Calculated properties

PuCe₂Cs₃Se₆ [C2/m] by r2SCAN+rVV10 → electron mass in a direction 3° away from the perpendicular to the b–c plane 45 m_0
V₂Nb₂GeSi [P4mm] by HSE06 → min. optical phonon freq. at Γ (imag. as negative) 127.5 1/cm
GaAlV2O6 [R3] by HSE06 → computed Eg 2.89 eV
Cs2SbBr5Cl [I4mm] by r2SCAN+rVV10 → V/N 34.1 Å³/atom